Crystal & Theory & Remark & Result \\
\hline
crystalline ScVN2 on amorphous Al2O3 with 2 O/nm² between them & r2SCAN & a learned potential made the glass & work function Φ of the detached electrode 4.014 eV; rigid work of separation 2.675 J m⁻² \\
Pb3Sn–a-ZrO2 interface & r2SCAN & a learned potential made the glass & work function Φ of the detached electrode 3.945 eV; rigid work of separation 0.296 J m⁻² \\
NbSn–a-ZrO2 interface & r2SCAN & a learned potential made the glass & work function Φ of the detached electrode 4.275 eV; rigid work of separation 0.696 J m⁻² \\
Al3Cd–a-HfO2 interface & r2SCAN & a learned potential made the glass & work function Φ of the detached electrode 4.13 eV; rigid work of separation 2.01 J m⁻² \\
palladium monosilicide–a-Al2O3 interface & r2SCAN & a learned potential made the glass & work function Φ of the detached electrode 4.784 eV; rigid work of separation 1.208 J m⁻² \\
MgTi–a-ZrO2 interface & r2SCAN & a learned potential made the glass & work function Φ of the detached electrode 3.49 eV; rigid work of separation 2.47 J m⁻² \\
LaTa on amorphous Al2O3 & r2SCAN & a learned potential made the glass & work function Φ of the detached electrode 2.722 eV; rigid work of separation 2.721 J m⁻² \\
crystalline MoNbN2 on amorphous Al2O3 & r2SCAN & a learned potential made the glass & work function Φ of the detached electrode 3.226 eV; rigid work of separation 1.737 J m⁻² \\
crystalline RuTi–a-Al2O3 interface, with 2 interfacial O atoms per nm² & r2SCAN & a learned potential made the glass & work function Φ of the detached electrode 4.203 eV; rigid work of separation 3.525 J m⁻² \\
AlSn–a-HfO2 interface & r2SCAN & a learned potential made the glass & work function Φ of the detached electrode 4.16 eV; rigid work of separation 1.38 J m⁻² \\
largely disordered Pb3Pd–a-ZrO2 interface, with 7 interfacial O atoms per nm² & r2SCAN & a learned potential made the glass & work function Φ of the detached electrode 4.447 eV \\